ordered Rb₀.₅NaLi₁.₅P in R-3m was studied in PBEsol+D3(BJ), where its reciprocal of the direction-averaged inverse hole effective mass equals 0.683 m_0.

NaScO₂ in R-3m was studied in DFT-r2SCAN (remark: doubtful), where its reciprocal of the direction-averaged inverse hole effective mass equals 0.980 m_0.

Within mTASK, Mg₂LaBiO₆ in R-3 is found to have a reciprocal of the direction-averaged inverse hole effective mass of 1.518 m_0.

Mg2Cd2ZnTe5 in Cm was studied in DFT (LDA), where its reciprocal of the direction-averaged inverse hole effective mass equals 0.274 m_0.

Within MS0, ordered Mg₀.₇₅Hg₀.₂₅S in P-43m is found to have a reciprocal of the direction-averaged inverse hole effective mass of 0.602 m_0.

Within vdW-DF-C09, ScAg3As2O8 in C2/m (remark: doubtful) is found to have a reciprocal of the direction-averaged inverse hole effective mass of 3.506 m_0.

Within optPBE-vdW, LuSnSbTe₄ in R3m is found to have a reciprocal of the direction-averaged inverse hole effective mass of 0.627 m_0.

InGaB₃P₅ in Cm was studied in DFT-r2SCAN, where its reciprocal of the direction-averaged inverse hole effective mass equals 0.330 m_0.

Within DFT-r2SCAN, Cu₂ZnGa₂S₅ in Cm is found to have a reciprocal of the direction-averaged inverse hole effective mass of 0.758 m_0.

Rb₂PbF₂I₄ in I4/mmm (using the Cs₂PbF₂I₄ cell parameters) was studied in DFT-r2SCAN (remark: doubtful), where its reciprocal of the direction-averaged inverse hole effective mass equals 0.867 m_0.

BAlN₂ in Pca2₁ ((001) in-plane biaxial strain of +3%) was studied in DFT-PBEsol, where its reciprocal of the direction-averaged inverse hole effective mass equals 0.686 m_0, its energy difference ΔE with respect to the unstrained lattice equals 23.66 meV per atom and its mean in-plane stress (negative in compression) equals 15.50 GPa.

Within DFT-PBEsol, ordered ZnS₀.₅Se₀.₂₅Te₀.₂₅ in P3m1 (remark: doubtful: the gap is so narrow that the bands may be inverted) is found to have a reciprocal of the direction-averaged inverse hole effective mass of 0.260 m_0.

ScSb₃Se₄Te₂ in Pm was studied in r2SCAN+rVV10, where its reciprocal of the direction-averaged inverse hole effective mass equals 0.260 m_0.

Within PBEsol+D3(BJ), C₈H₆S₂ in P2₁/c (uniaxial [001] strain of -0.75%) is found to have a reciprocal of the direction-averaged inverse hole effective mass of 5.259 m_0.

In the lab, unstrained SiC (6H, P63mc) shows a hole mass of 1 m_e. moissanite-6H (silicon carbide) (+0.75% shear, axes [1-100] and [11-20]) was studied in GFN1-xTB (tight binding), where its reciprocal of the direction-averaged inverse hole effective mass equals 0.888 m_0, its energy difference ΔE with respect to the unstrained lattice equals 0.271 meV per atom and its shear stress equals 1.026 GPa.

Within DFT-r2SCAN, Ti₂N₂S in I4/mmm is found to have a reciprocal of the direction-averaged inverse hole effective mass of 0.440 m_0.

Within rSCAN, Cs₂NaCoC₆N₆ in Fm-3m (remark: doubtful) is found to have a reciprocal of the direction-averaged inverse hole effective mass of 4.562 m_0.

Within DFT (LDA), LaYBi2O4Se2 in Amm2 is found to have a reciprocal of the direction-averaged inverse hole effective mass of 0.699 m_0.

Within r2SCAN+SOC, CdMg3SeTe3 in Amm2 is found to have a reciprocal of the direction-averaged inverse hole effective mass of 0.427 m_0.

Within DFT (LDA), C10H6Cl6N2O2 in P-1 (remark: doubtful) is found to have a reciprocal of the direction-averaged inverse hole effective mass of 4.808 m_0.

FrAgHgS₂ in I-4m2 was studied in PBEsol+SOC (remark: doubtful: the gap is so narrow that the bands may be inverted), where its reciprocal of the direction-averaged inverse hole effective mass equals 0.272 m_0.

C₂H₂N₂S in Pnma was studied in r2SCAN+rVV10, where its reciprocal of the direction-averaged inverse hole effective mass equals 3.934 m_0.

Within r2SCAN+rVV10, ZnGeSe₂ in R3m is found to have a reciprocal of the direction-averaged inverse hole effective mass of 0.627 m_0.

In5GaAlP7 in R3m (-2.4% biaxial strain in the (0001) plane) was studied in DFT-r2SCAN, where its reciprocal of the direction-averaged inverse hole effective mass equals 0.257 m_0, its energy difference ΔE with respect to the unstrained lattice equals 13.98 meV per atom and its mean in-plane stress (negative in compression) equals -3.991 GPa.

Within DFT-PBEsol, potassium azide in R-3m is found to have a reciprocal of the direction-averaged inverse hole effective mass of 2.176 m_0, a Voigt–Reuss–Hill shear modulus of 4.39 GPa, an E_VRH of 12.20 GPa, an elastic stiffness c11 of 22.28 GPa and an elastic stiffness c12 of 10.65 GPa.

ordered Sn₁.₅Si₁.₅N₄ in C2 (uniaxial [001] strain of +1.5%) was studied in DFT-HSE06 (remark: doubtful), where its reciprocal of the direction-averaged inverse hole effective mass equals 1.500 m_0.

ordered Ba₀.₅Sr₀.₅Nb₂O₆ in P2/m ((100) in-plane biaxial strain of +2.4%, no out-of-plane cell relaxation) was studied in DFT-PBEsol (remark: doubtful), where its reciprocal of the direction-averaged inverse hole effective mass equals 1.791 m_0.

Within DFT-r2SCAN, ordered Mg₀.₂₅Cd₀.₅Zn₀.₂₅Se in P3m1 is found to have a reciprocal of the direction-averaged inverse hole effective mass of 0.382 m_0.

ordered AlAs₀.₂₅Sb₀.₇₅ in Amm2 was studied in DFT-r2SCAN, where its reciprocal of the direction-averaged inverse hole effective mass equals 0.216 m_0.

PbZnHg2S4 in I-42m was studied in DFT (LDA), where its reciprocal of the direction-averaged inverse hole effective mass equals 0.687 m_0.

ordered ZnS₀.₈Te₀.₂ in I-4 was studied in DFT-PBEsol, where its reciprocal of the direction-averaged inverse hole effective mass equals 0.346 m_0.

Within DFT-r2SCAN, indium niobate in P2/c (uniaxial [010] strain of +1%) (remark: doubtful) is found to have a reciprocal of the direction-averaged inverse hole effective mass of 2.011 m_0.